DFT results

CrAg₃S₄ (I4̄2m), neutral vacancy on the Cr sublattice, 32 atoms/cell
functional: r²SCAN
remark: doubtful
net μ_spin per cell: 1.178 μB